DFT results

DFT-PBEsol run on Ca3SeSi3 (Cmmm, orthorhombic) finished: frequency of the highest optical mode at Γ in the computed cell = 611.2 cm-1
DFT-r2SCAN run on SrCd2As2O8 (R-3, rhombohedral) finished: frequency of the highest optical mode at Γ in the computed cell = 873.8 cm-1